CrV3O8 (C2), transition: Curie by HSE06 fit to orders -> mean-field Curie temperature by the fit to orders in HSE06 131 K, Curie-Weiss temperature by the fit to orders in HSE06 93 K, magnon bandwidth by the fit to orders in HSE06 80 meV, spin-wave stiffness by the fit to orders in HSE06 67 meV Å²